{"formula": "Ti3Sn", "sg": "Pm-3m", "xc": "r²SCAN", "mean atomic volume [Å3/atom]": 18}
{"formula": "MgIn3", "sg": "I4/mmm", "xc": "WC", "mean atomic volume [Å3/atom]": 24}